Simulation summary

Ag2HgI4 (I-4) was studied in DD-r2SCANH with spin-orbit coupling, where its DD-r2SCANH minimum direct gap minus fundamental gap equals 0.00 eV. tetragonal Na₃PS₄ was studied in DD-r2SCANH, where its DD-r2SCANH minimum direct gap minus fundamental gap equals 0.00 eV. ZnLaCsTe₃ (Cmcm, #63) was studied in DD-r2SCANH with spin-orbit coupling, where its DD-r2SCANH minimum direct gap minus fundamental gap equals 0.03 eV. LiSb(CO3)2 (R-3) was studied in DD-r2SCANH with spin-orbit coupling, where its DD-r2SCANH minimum direct gap minus fundamental gap equals 0.13 eV. Zr₂BrCl₃ (Pnma, #62) was studied in DD-r2SCANH with spin-orbit coupling, where its DD-r2SCANH minimum direct gap minus fundamental gap equals 0.41 eV. Within DD-r2SCANH with spin-orbit coupling, RbAsCl6 (R-3m) is found to have a DD-r2SCANH minimum direct gap minus fundamental gap of 0.00 eV. Within DD-r2SCANH with spin-orbit coupling, CuMg2SbS4 (R3m) is found to have a DD-r2SCANH minimum direct gap minus fundamental gap of 0.00 eV. Within DD-r2SCANH with spin-orbit coupling, NbAg₃Te₄ (P4̄3m, #215) is found to have a DD-r2SCANH minimum direct gap minus fundamental gap of 0.46 eV.